DFT results

Li2OsFeN6 (R-3); PBE; volume of the conventional unit cell (hexagonal axes, 30 atoms): 288.9 Å³; volume per atom: 9.629 Å³
Li3PSe4 (I-42m); LDA; volume of the conventional unit cell (16 atoms): 342.6 Å³
Al2As2InP (Imm2); PBE; volume of the conventional unit cell (12 atoms): 292.7 Å³
Na2CdGeS4 (I-42m); r2SCAN; volume of the conventional unit cell (Z = 2): 399.8 Å³; volume per atom: 24.99 Å³